DFT results

We ran DFT-LDA on monoclinic Pb4S2SeTe (Pm, no. 6) and found that its conventional cell volume is 223.1 Å³ and its number of formula units Z is 1. We ran DFT (PBEsol) on tetragonal Ti4Pt4SnSi3 (I-42m, no. 121) and found that its conventional cell volume is 415.1 Å³ and its number of formula units Z is 2. When RbNbF3 (Pm-3m) is calculated with PET-MAD-S 1.6 (machine-learned potential), the conventional cell volume is 80.21 Å³ and the number of formula units Z is 1. We ran DFT (PBEsol) on orthorhombic TlPbBr3 (Pnma, no. 62) and found that its conventional cell volume (20 atoms) is 640.6 Å³.